Computed values

cesium rubidium plutonium oxide (Cs2RbPuO5) in Immm was studied in r2SCAN+U, where its unsigned on-site spin magnetic moment (Pu, w/ SOC) equals 1.08 μ_B. Within r2SCAN+rVV10, BaAuCrTe3 in P21/m is found to have an unsigned on-site spin magnetic moment (Cr, w/ SOC) of 3.24 μ_B.